DFT results

## Sn5O6 (P21/c), electrons
HSE06 with spin–orbit coupling results
thermoelectric power at room temperature and a carrier density of 1e+18 cm⁻³: -505 μV K⁻¹
thermoelectric power at room temperature and a carrier density of 1e+19 cm⁻³: -309 μV K⁻¹
thermoelectric power at room temperature and a carrier density of 1e+20 cm⁻³: -131 μV K⁻¹
thermoelectric power at room temperature and a carrier density of 1e+21 cm⁻³: -36 μV K⁻¹

## Zn4TeSe3 (R3m), holes
HSE06 with spin–orbit coupling results
thermoelectric power at room temperature and a carrier density of 1e+18 cm⁻³: 414 μV K⁻¹
thermoelectric power at room temperature and a carrier density of 1e+19 cm⁻³: 217 μV K⁻¹
thermoelectric power at room temperature and a carrier density of 1e+20 cm⁻³: 48 μV K⁻¹